Simulation summary

crystal; symmetry; method; result
monoclinic AlGa3InSbAs4; Cm; MACE-MPA-0 (machine-learned potential); "cell volume 520.3 Å³; number of atoms in the cell 20"
orthorhombic Zn3Pt2Y; Cmmm; r2SCAN; "volume of the unit cell (Z = 2) 204.1 Å³; volume per atom 17.01 Å³"